[r2SCAN] In7N2PAs4 (space group Imm2), at 1.5 GPa: longest distance from As to its first shell of neighbours = 2.589 Å, change in volume = -1.934 %